Task: estimate the r²SCAN with HSE06 band edges result for a fluorine dopant on an oxygen site in Y3ScO6 (Ia-3) (at the defect's most favorable μ limit).
Answer: formation energy with the Fermi level at midgap -1.58 eV

Task: estimate the r²SCAN with HSE06 band edges result for O vacancy in CsPbAsO4 (P21/m) (site 2e at 0.91 0.25 0.69, in the growth that favours it most) (remark: further charges may be stable; From another starting structure this defect rearranged the whole cell, so a lower form exists, its energies are upper limits, and its levels may be wrong).
Answer: formation energy with the Fermi level at midgap 0.19 eV

Task: estimate the r²SCAN with HSE06 band edges result for Fe on Cd's site in CdBe2Se3 (Fdd2) (in the growth that favours it most).
Answer: formation energy with the Fermi level at midgap 0.21 eV

Q: What does r²SCAN+rVV10 with HSE06 band edges give for hydrogen at an interstitial site in BaMg2Bi2 (P-3m1) (at the defect's most favorable μ limit)?
A: The formation energy with the Fermi level at midgap is 1.13 eV.

Q: What does r²SCAN+rVV10 with HSE06 band edges give for a molybdenum dopant on a tungsten site in 2H-WS2 (at the defect's most favorable μ limit)?
A: The formation energy with the Fermi level at midgap is -0.05 eV.

Q: What does r²SCAN with HSE06 band edges give for a chlorine dopant on an oxygen site in Mg3TeO6 (R-3) (18f (0.03, 0.2, 0.4), growth conditions giving the lowest defect formation energy)?
A: The formation energy with the Fermi level at midgap is 2.09 eV.

Q: What does r²SCAN with HSE06 band edges give for an arsenic dopant on a selenium site in OsSbSe (P21/c) (at the defect's most favorable μ limit) (remark: further charges may be stable)?
A: The formation energy with the Fermi level at midgap is -0.17 eV.

Task: estimate the r²SCAN+rVV10 with HSE06 band edges result for Te on Se's site in Cd4TeSe3 (R3m) (site 3a at 0 0 0.06, in the growth that favours it most).
Answer: formation energy with the Fermi level at midgap 0.02 eV